DFT results

Calculations on Be₂Li₂PSb (P4mm, tetragonal) with PBEsol yield a lowest zone-center optical phonon frequency (negative if imaginary) of 100.1 1/cm.

Calculations on Al₃NbTi₂(11-20) (P-3m1, trigonal) (thickness t = 9.0 Å) with BEEF-vdW yield a computed VBM–CBM gap of 0.00 eV.

Calculations on CaIr₂ScTi (I-4m2, tetragonal) with r²SCAN yield a computed VBM–CBM gap of 0.00 eV.

With r²SCAN, we obtain for AgCa₂Cu₄Ga₃ (P-4m2, tetragonal) a calcium 3d density of states at the Fermi energy per eV per calcium atom of 0.42, a copper 3d density of states at the Fermi energy per eV per copper atom of 0.12, a silver 4d density of states at the Fermi energy per eV per silver atom of 0.058, a gallium 4s density of states at the Fermi energy per eV per gallium atom of 0.061 and a gallium 4p density of states at the Fermi energy per eV per gallium atom of 0.71.